DFT results

Crystal & Space group & Case & Method & Result \\
\hline
strontium zirconate (SrZrO₃) & No. 63 & (010) slab, Sr₂O₂ termination above O, from the bulk band edges & HSE06 & surface electron affinity 0.0 eV \\
kagome Fe3Sn2 & R-3m & - & r2SCAN & volume dependence of the magnetic moment, ∂ln m/∂ln V 0.92; bulk modulus (K) 83.5 GPa \\
FrRa₂Co₂F₉ & No. 160 & - & r2SCAN+U & E(VB) − E(VB−1) in the spin channel of the valence-band maximum 0.00 eV; E_VBM − E_VBM(opposite spin) 0.02 eV \\
CaCo₄Sn₄Ge₂ & No. 121 & - & r2SCAN & mean Bader effective charge QB of Ca 1.34 e; mean Bader effective charge QB of Co -0.42 e; mean Bader effective charge QB of Sn 0.18 e; mean Bader effective charge QB of Ge -0.19 e \\
AgBi₃S₆ & No. 2 & +0.8% [010] uniaxial strain & PET-OMat-S (machine-learned potential) & lowest zone-centre optic mode frequency (negative when imaginary) 29.15 cm⁻¹ \\
V₄CrRu & No. 65 & - & r2SCAN & mean Bader atomic volume of vanadium 11.3 Å3; mean Bader atomic volume of chromium 12.9 Å3; mean Bader atomic volume of ruthenium 19.0 Å3 \\
GaGeS₃ & No. 12 & - & r2SCAN+rVV10 & second-order elastic constant C46 1.7 GPa \\
Sc₈Ru₆CoRh & No. 65 & +4.5% [010] uniaxial strain & MS1 & mean density of states in a window of roughly ±0.4 eV centred on EF 0.672 states/eV per atom \\